Simulation summary

1. InNbO4 (C2/m), N on O's site, site 4i at 0.25 0 0.65, in the growth that favours it most: r2SCAN with HSE06 band edges defect formation energy ΔHD,q (q = 0, EF = EV) 3.18 eV, defect formation energy ΔHD,q (q = -1, EF = EV) 4.83 eV
2. O4SbV (P2_1/c): r2SCAN+rVV10 calculated band gap 2.5 eV
3. CuBeGaSe3 (Cm), F on Se's site, site 2a at 0.49 0 0.73: HSE (remark: further charges may be stable) (1+/1-) defect level above the top of the valence band 0.82 eV, (1+/1-) defect level below the bottom of the conduction band 0.97 eV
4. CaSnSr (Pnma): HSE06 with spin–orbit coupling intrinsic σ/τ at 300 K 7.3e-06 ×10¹⁸ per Ω m s, intrinsic σ/τ at 600 K 0.0098 ×10¹⁸ per Ω m s, intrinsic σ/τ at 900 K 0.14 ×10¹⁸ per Ω m s
5. CuLaMg4 (P-62m): r²SCAN formation enthalpy -0.1 eV atom⁻¹
6. Br6LiRb2Sc (Fm-3m): r²SCAN r2SCAN band gap without spin-orbit coupling 3.39 eV
7. As2OSr4 (I4/mmm): r2SCAN+rVV10 and r2SCAN band center of the strongest IR absorption 367 cm-1, intensity of the strongest infrared line 1301 km/mol, sum of infrared (IR) band intensities 3233 km/mol, maximum polar LO phonon wavenumber 404 cm-1
8. BaCaS2 (R-3m): DD-PBE0 calculated Eg (direct) 4.039 eV
9. Hf3ZrMn8 (R3m): r²SCAN formation enthalpy -0.1 eV atom⁻¹
10. AuGaLi2 (F-43m): r²SCAN real permittivity ε′ at 633 nm -16, absorptive part ε2 of the complex permittivity for 633 nm light 3.8
11. Al2CO (I-42d): r²SCAN oxygen electric field gradient (Vzz) 1.51 ×10²¹ V/m², oxygen electric field gradient (EFG) asymmetry parameter 0.00, absolute value of the nuclear quadrupole coupling constant of oxygen 0.935 MHz, highest-frequency O NQR line 0.281 MHz
12. tetragonal CuAlSe2(103) on top of hexagonal K3P(10-10): r2SCAN+rVV10 work of interfacial separation 0.642 J/m^2, shortest interatomic distance across the interface 3.16 Å, dipole-induced potential shift at the interface 2.90 eV
13. La4MgRu2 (P1): r²SCAN average partial charge on lanthanum by Bader partitioning 0.84 e, average partial charge on magnesium by Bader partitioning 0.22 e, average partial charge on ruthenium by Bader partitioning -1.79 e
14. La5Y3 (P4/mmm): r²SCAN V/N 37 Å3/atom
15. R-3m RbLaS2(0001) on R-3m Sb2Te3(0001): r2SCAN+rVV10 with HSE06 band edges valence band offset ΔEv (positive if lower in Sb2Te3) 0.172 eV, conduction band offset ΔEc (positive if lower in Sb2Te3) 3.39 eV
16. C13H12ClNO3S (P-1): r2SCAN+rVV10 C 2p electron count per atom (filled states) 2.8, occupied C 2p band center relative to the valence band maximum -5.07 eV, H 1s electron count per atom (filled states) 0.6, occupied H 1s band center relative to the valence band maximum -6.01 eV, O 2p electron count per atom (filled states) 4.6, occupied O 2p band center relative to the valence band maximum -4.29 eV